DFT results

mercuric chloride (Pnma, No. 62) was studied in optB86b-vdW, where its net magnetic moment equals 0.00 μB per formula unit.